Simulation summary

Cu2Co2N (P4/mmm) was studied in PBEsol, where its volume of the unit cell (Z = 1) equals 52.31 Å³ and its volume per atom equals 10.46 Å³.
barium vanadium trisulfide (Cc) was studied in r2SCAN, where its unit-cell volume (20 atoms) equals 474.6 Å³.
Within r2SCAN, Ni6Al5Pb (Cmmm) is found to have a cell volume V (24 atoms) of 303.7 Å³.
Gd5Ga3 (P4/ncc) was studied in r2SCAN, where its volume of the unit cell equals 844.8 Å³, its number of atoms in the cell equals 32 and its volume per atom equals 26.40 Å³.